[r2SCAN meta-GGA] VRh2Cu (Fm-3m, No. 225): mean V Bader volume = 9.1 Å3, mean Rh Bader volume = 16.1 Å3, mean Cu Bader volume = 10.6 Å3
[DD-RSH-CAM] BaZn2Si2O7 (Cmcm), Al on Zn's site (remark: further charges may be stable): transition level ε(+/-) measured from the VBM = 7.22 eV, transition level ε(+/-) measured down from the CBM = 0.43 eV